{"formula": "TiCo4Al", "sg": "F-43m", "xc": "r2SCAN", "cell volume V [Å³]": 293.5, "number of atoms in the cell": 24, "volume per atom [Å³]": 12.23}
{"formula": "rocksalt magnesium monosulfide", "xc": "PBE", "unit cell volume (8 atoms) [Å³]": 142.5}
{"formula": "AuGaSe2", "sg": "P-4m2", "xc": "PBEsol+D3(BJ)", "unit cell volume (4 atoms) [Å³]": 95.19}
{"formula": "CuZn(OH)4", "sg": "P21", "xc": "r2SCAN+rVV10", "unit-cell volume [Å³]": 165.8, "number of atoms in the cell": 20}